DFT results

237Np Mössbauer spectroscopy of Li2PbNpCl8 (P-1) was studied in r²SCAN, where its Np isomer shift relative to NpAl2 equals -4 mm/s.

A neutral Se vacancy (site 1 of 5) in a sheet of Hf2TaSSe5 (27-atom cell) was studied in HISS (remark: doubtful), where its electronic DOS in a window of about ±0.4 eV centered on the Fermi energy equals 0.214 states/eV per atom.

Within HSE06+D3, ZrTeS4 (C2/m) is found to have a min. optical phonon freq. at Γ (imag. as negative) of -67.74 1/cm.

ScAl3 (R-3m) was studied in r²SCAN, where its e-ph resistivity at 300 K (I ∥ ab) equals 13.63 μΩ cm, its ρph(300 K) along c equals 16.12 μΩ cm, its electron-phonon mass enhancement parameter λ equals 0.221 and its 300 K electron mean free path equals 14.58 nm.

Within r²SCAN, AuGeAs (C2) (remark: without LO-TO splitting) is found to have a maximum zone-center phonon frequency (no LO-TO splitting) of 260 1/cm.

Within HSE06+SOC, holes in Zn2SeS (R3m) is found to have a S (300 K, doping 1e+18 cm⁻³) of 424 uV/K, a S (300 K, doping 1e+19 cm⁻³) of 236 uV/K, a S (300 K, doping 1e+20 cm⁻³) of 104 uV/K and a S (300 K, doping 1e+21 cm⁻³) of 42 uV/K.

Sm3OsO7 (Cmcm) was studied in r²SCAN, where its E_form equals -2.99 eV/atom.

Within HSE06, the V_Ba defect in Ba2HfO4 (I4/mmm) (remark: further charges may be stable) is found to have a (-1/-2) CTL above the VBM of 0.84 eV and a (-1/-2) CTL below the CBM of 4.01 eV.